{"compound": "RhSbSe", "space_group": "P213", "method": "HSE06 + SOC", "undoped Seebeck coefficient with scattering by density of states (600 K) [μV/K]": 841, "undoped Seebeck coefficient with scattering by density of states (900 K) [μV/K]": 514}
{"compound": "cubic perovskite HgRbF3", "method": "r²SCAN + SOC", "remark": "The undoped crystal's own electrons and holes change the coefficient by 10 μV/K or more up to 10¹⁸ per cm³ at 900 K, and the second set's often at heavier doping and lower temperature too. Those values hang on the gap, and on giving electrons and holes the same relaxation time. r2SCAN usually makes a gap too narrow. HSE06 gives these bands a gap of 2.21 eV", "undoped Seebeck coefficient with scattering by density of states (600 K) [μV/K]": -818, "undoped Seebeck coefficient with scattering by density of states (900 K) [μV/K]": -548}
{"compound": "rhombohedral ScCuTe2", "space_group": "R3m", "method": "r²SCAN + SOC", "remark": "The undoped crystal's own electrons and holes change the coefficient by 10 μV/K or more up to 10¹⁹ per cm³ at 300 K, up to 10²⁰ at 600 K and up to 10²⁰ at 900 K, and the second set's often at heavier doping and lower temperature too. Those values, of which some even have their sign reversed, hang on the overlap, and on giving electrons and holes the same relaxation time. r2SCAN can close a real gap. HSE06 gives these bands a gap of 0.40 eV", "undoped Seebeck coefficient with scattering by density of states (300 K) [μV/K]": 56, "undoped Seebeck coefficient with scattering by density of states (600 K) [μV/K]": 65, "undoped Seebeck coefficient with scattering by density of states (900 K) [μV/K]": 65}
{"compound": "orthorhombic NiSiTe", "space_group": "Pca21", "method": "HSE06 + SOC", "undoped Seebeck coefficient with scattering by density of states (300 K) [μV/K]": -2, "undoped Seebeck coefficient with scattering by density of states (600 K) [μV/K]": -9, "undoped Seebeck coefficient with scattering by density of states (900 K) [μV/K]": -11}
{"compound": "B1 LaSb", "method": "HSE06 + SOC", "undoped Seebeck coefficient with scattering by density of states (300 K) [μV/K]": -4, "undoped Seebeck coefficient with scattering by density of states (600 K) [μV/K]": -7, "undoped Seebeck coefficient with scattering by density of states (900 K) [μV/K]": -10}
{"compound": "antiperovskite Ca3SnO", "space_group": "Pm-3m", "method": "HSE06 + SOC", "undoped Seebeck coefficient with scattering by density of states (300 K) [μV/K]": 122, "undoped Seebeck coefficient with scattering by density of states (600 K) [μV/K]": 75, "undoped Seebeck coefficient with scattering by density of states (900 K) [μV/K]": 54}
{"compound": "rhombohedral In4CuSbS8", "space_group": "R3m", "method": "r²SCAN + SOC", "remark": "The undoped crystal's own electrons and holes change the coefficient by 10 μV/K or more up to 10²⁰ per cm³ at 300 K, up to 10²⁰ at 600 K and up to 10²¹ at 900 K, and the second set's often at heavier doping and lower temperature too. Those values, of which some even have their sign reversed, hang on the gap, and on giving electrons and holes the same relaxation time. r2SCAN usually makes a gap too narrow. HSE06 gives these bands a gap of 0.36 eV", "undoped Seebeck coefficient with scattering by density of states (300 K) [μV/K]": -107, "undoped Seebeck coefficient with scattering by density of states (600 K) [μV/K]": -91, "undoped Seebeck coefficient with scattering by density of states (900 K) [μV/K]": -82}
{"compound": "Li3YBi2", "space_group": "P-3m1", "method": "r²SCAN + SOC", "remark": "The undoped crystal's own electrons and holes change the coefficient by 10 μV/K or more up to 10²⁰ per cm³ at 300 K, up to 10²⁰ at 600 K and up to 10²⁰ at 900 K, and the second set's often at heavier doping and lower temperature too. Those values, of which some even have their sign reversed, hang on the overlap, and on giving electrons and holes the same relaxation time. r2SCAN can close a real gap. HSE06 gives these bands no gap", "undoped Seebeck coefficient with scattering by density of states (300 K) [μV/K]": 39, "undoped Seebeck coefficient with scattering by density of states (600 K) [μV/K]": 67, "undoped Seebeck coefficient with scattering by density of states (900 K) [μV/K]": 66}
{"compound": "Cd2Zn2Te3Se", "space_group": "C2", "method": "r²SCAN + SOC", "undoped Seebeck coefficient with scattering by density of states (600 K) [μV/K]": -960, "undoped Seebeck coefficient with scattering by density of states (900 K) [μV/K]": -641}
{"compound": "CaMg2As2", "space_group": "P-3m1", "method": "HSE06 + SOC", "undoped Seebeck coefficient with scattering by density of states (900 K) [μV/K]": 316}
{"compound": "Ba2BiInO6", "space_group": "Fm-3m", "method": "HSE06 + SOC", "undoped Seebeck coefficient with scattering by density of states (600 K) [μV/K]": -681, "undoped Seebeck coefficient with scattering by density of states (900 K) [μV/K]": -428}
{"compound": "covellite CuS", "method": "HSE06 + SOC", "undoped Seebeck coefficient with scattering by density of states (300 K) [μV/K]": -3, "undoped Seebeck coefficient with scattering by density of states (600 K) [μV/K]": -4, "undoped Seebeck coefficient with scattering by density of states (900 K) [μV/K]": -4}